{"compound": "tetragonal AgGdTe₂", "space_group": "No. 113", "system": "temperature: 300, mass of: Ag, mass: 197.0", "method": "Boltzmann equation in PET-OMat, on a structure that the potential relaxed and DFT didn't, with Ag's mass set to 197", "relative coherence contribution to the lattice thermal conductivity at 300 K (BTE, machine-learned potential, mass of one element modified) [%]": 19.29, "MLP-BTE ratio of four-phonon to total scattering for heat-conducting modes at T = 300 K, with the mass of one atomic species altered [%]": 12.0, "mean free path above which phonons carry half of the heat at 300 K (Boltzmann transport equation, machine-learned potential, altered mass for one element) [nm]": 15.6, "lattice thermal conductivity along the a axis at 300 K from the Boltzmann transport equation using a machine learning interatomic potential, with the mass of one element altered [W/mK]": 0.68, "κ_ph,b (300 K, BTE with an ML potential, modified mass for one atomic species) [W/mK]": 0.68, "lattice thermal conductivity along the c axis at 300 K (BTE, machine-learning potential) with the atomic mass of one element changed [W/mK]": 0.65}